* Mg₅(BO₃)₃F (space group Pnma, #62), substitutional N impurity at the O site (N_O), on the 8d position, fractional coordinates 0.05, 0.55, 0.74: HSE06 hybrid DFT (0/-1) charge transition level above the VBM 2.87 eV, (0/-1) charge transition level below the CBM 4.40 eV
* Ti7C2N5 (space group C2/m): DFT (PBEsol) density of states within about 0.4 eV of the Fermi energy 0.365 states/eV per atom
* ordered GeSe₀.₈₇₅S₀.₁₂₅ (space group P-1, #2), at 300 kelvin: r2SCAN+rVV10 cubic-to-harmonic force ratio in percent at classical thermal displacements 19, 4ph percentage of the scattering rate of heat-carrying modes 10
* intermetallic Ni₂PdCu (space group P4/mmm, #123): r2SCAN meta-GGA K_0 188 GPa
* cobalt germanide (Co₁₉Ge₁₂) (space group P1, #1): r2SCAN meta-GGA mean atoms-in-molecules (AIM) charge on Co -0.03 e, mean atoms-in-molecules (AIM) charge on Ge 0.05 e
* lanthanum copper iodide (LaCuI) (space group C2/m, #12), orbitals: Cu I La: r2SCAN+rVV10 monolayer ionization potential 4.37 eV, vacuum potential step across an isolated monolayer 0.00 eV, theoretical band gap increase from bulk to freestanding monolayer 0.00 eV, total magnetic moment per area of an isolated single layer 0 μB per nm², exfoliation energy 14.1 meV Å⁻²
* La2CuMnSe5 (space group Cmc21): r2SCAN meta-GGA spontaneous magnetization 0.22 T, DOS spin polarization at E_F 76 %
* lanthanum manganese iridium arsenide (La₂MnIr₃As₄) (space group P-4m2, #115): r2SCAN meta-GGA 5d-projected electron count per Ir site in the occupied bands 8.0, occupied Ir 5d band centre relative to E_F -3.07 eV, 4s-projected electron count per As site in the occupied bands 1.5, occupied As 4s band centre relative to E_F -12.04 eV, 4p-projected electron count per As site in the occupied bands 3.5, occupied As 4p band centre relative to E_F -4.46 eV